Within DSH, Tl2NbO3F in I4mm, tetragonal is found to have a calculated band gap of 3.8 eV.